When CoWMo6 in C2/m, monoclinic is calculated with PET-OMat-S (machine-learned potential) (remark: not the ground state), the unit-cell volume is 244.8 Å³ and the number of formula units Z is 2.